DFT results

| Compound | Symmetry | System | Method | Remark | Result |
|---|---|---|---|---|---|
| RuSi<sub>4</sub>P<sub>4</sub> | P1, No. 1 | - | DFT (r2SCAN) | - | vibrational entropy (50 K) 4.5 J/(mol K); vibrational entropy (100 K) 29.7 J/(mol K); vibrational entropy (200 K) 100.8 J/(mol K); vibrational entropy (298 K) 165.6 J/(mol K); vibrational entropy (600 K) 305.1 J/(mol K); vibrational entropy (1000 K) 414.9 J/(mol K) |
| a-In<sub>0.92</sub>W<sub>0.08</sub>O<sub>x</sub> | - | - | r2SCAN+rVV10 | a learned potential made the glass | vibrational entropy at 300 K 2.68 k_B per atom; zero-point energy 61.5 meV/atom |
| ruthenium antimonide RuSb | Pnma, No. 62 | (010) slab, 3.8 Å thick film | PBEsol+DMFT | - | electronic heat capacity coefficient γ 8.274 mJ/(mol K²) |
| inverse spinel MgGa2O4 | Imma | - | DFT (r2SCAN) | - | vibrational entropy (50 K) 2.8 J/(mol K); vibrational entropy (100 K) 17.5 J/(mol K); vibrational entropy (200 K) 62.3 J/(mol K); vibrational entropy (298 K) 106.4 J/(mol K); vibrational entropy (600 K) 208.6 J/(mol K); vibrational entropy (1000 K) 293.3 J/(mol K) |
| manganese tin carbide Mn<sub>3</sub>SnC | Pm-3m, No. 221 | - | DFT (r2SCAN) | - | isochoric heat capacity (50 K) 26.5 J/(mol K); isochoric heat capacity (100 K) 65.0 J/(mol K); isochoric heat capacity (200 K) 96.0 J/(mol K); isochoric heat capacity (298 K) 108.5 J/(mol K); isochoric heat capacity (600 K) 120.0 J/(mol K); isochoric heat capacity (1000 K) 123.0 J/(mol K) |
| scandium platinum silicide Sc<sub>2</sub>PtSi<sub>2</sub> | P4/mbm, No. 127 | - | DFT (r2SCAN) | - | energy above hull 2 meV/atom; cohesive energy 5.73 eV/atom; states at Fermi level 0.37 per eV per atom; unenhanced Sommerfeld coefficient 4.40 mJ/(mol K²); density 6.77 g/cm³; formation energy with spin-orbit coupling -1.116 eV/atom |
| RhFeP₂ | P2₁/m | - | PBEsol+DMFT | - | electronic heat capacity coefficient γ 2.476 mJ/(mol K²) |
| RuPt<sub>6</sub>Ni intermetallic | P4/mmm, No. 123 | in the RuIr<sub>6</sub>Ni lattice | PBEsol+DMFT | - | electronic heat capacity coefficient γ 38.528 mJ/(mol K²) |
| La<sub>2</sub>NiRh intermetallic | P2<sub>1</sub>/m, No. 11 | - | DFT (r2SCAN) | - | energy above hull 8 meV/atom; cohesive energy 5.02 eV/atom; states at Fermi level 0.60 per eV per atom; unenhanced Sommerfeld coefficient 5.64 mJ/(mol K²); density 7.86 g/cm³ |
| Co<sub>5</sub>Rh<sub>2</sub> intermetallic | C2/c, No. 15 | - | DFT (r2SCAN) | - | energy above hull 35 meV/atom; cohesive energy 4.91 eV/atom; states at Fermi level 0.81 per eV per atom; unenhanced Sommerfeld coefficient 13.30 mJ/(mol K²); density 10.06 g/cm³ |
| Al<sub>2</sub>Ir<sub>2</sub>CoFeV<sub>2</sub> | P-4m2, No. 115 | - | DFT (r2SCAN) | - | energy above hull 43 meV/atom; cohesive energy 5.64 eV/atom; states at Fermi level 0.52 per eV per atom; unenhanced Sommerfeld coefficient 9.76 mJ/(mol K²); density 10.45 g/cm³; formation energy with spin-orbit coupling -0.610 eV/atom |
| lanthanum yttrium antimonide La<sub>4</sub>YSb<sub>5</sub> | I4/m, No. 87 | - | r2SCAN+rVV10 | - | energy above hull 13 meV/atom; cohesive energy 5.01 eV/atom; states at Fermi level 0.09 per eV per atom; unenhanced Sommerfeld coefficient 2.0 mJ/(mol K²); density 6.16 g/cm³; formation energy with spin-orbit coupling -1.489 eV/atom |
| manganese palladium copper antimonide Mn<sub>2</sub>PdCuSb<sub>2</sub> | R3m, No. 160 | - | DFT (r2SCAN) | - | energy above hull 3 meV/atom; cohesive energy 3.57 eV/atom; states at Fermi level 0.19 per eV per atom; unenhanced Sommerfeld coefficient 2.70 mJ/(mol K²); density 7.45 g/cm³; formation energy with spin-orbit coupling -0.311 eV/atom |
| lithium plutonium gold antimonide Li<sub>2</sub>PuAu<sub>2</sub>Sb<sub>2</sub> | R-3m, No. 166 | - | DFT (r2SCAN) | - | energy above hull 0.0 meV/atom; cohesive energy 3.29 eV/atom; states at Fermi level 0.52 per eV per atom; unenhanced Sommerfeld coefficient 8.54 mJ/(mol K²); density 10.13 g/cm³; formation energy with spin-orbit coupling -0.667 eV/atom |
| barium gadolinium sulfide BaGd<sub>2</sub>S<sub>4</sub> | Pnma, No. 62 | - | r2SCAN+rVV10 | - | isochoric heat capacity (50 K) 52.5 J/(mol K); isochoric heat capacity (100 K) 109.2 J/(mol K); isochoric heat capacity (200 K) 151.9 J/(mol K); isochoric heat capacity (298 K) 163.8 J/(mol K); isochoric heat capacity (600 K) 171.5 J/(mol K); isochoric heat capacity (1000 K) 173.6 J/(mol K) |
| Ba<sub>3</sub>ZnIn<sub>2</sub> intermetallic | Cmmm, No. 65 | - | DFT (r2SCAN) | - | energy above hull 59 meV/atom; cohesive energy 2.46 eV/atom; states at Fermi level 0.78 per eV per atom; unenhanced Sommerfeld coefficient 11.04 mJ/(mol K²); density 5.28 g/cm³ |